DFT results

Formula  Space group  Functional  Result
Ag2 S3 Si1  P21/c  SevenNet-l3i5 (machine-learned potential)  unit cell volume (24 atoms) 532.7 Å³
Ag6 As1 O8 P1  P23  PBEsol  unit cell volume 220.8 Å³; number of formula units Z 1